According to PET-OMat-S (machine-learned potential), NiPtFe$_{6}$ (No. 123) (remark: doubtful: it relaxed to a cell whose proportions differ from the given one's by over 8%) has a cell volume V (8 atoms) of 98.09 Å³.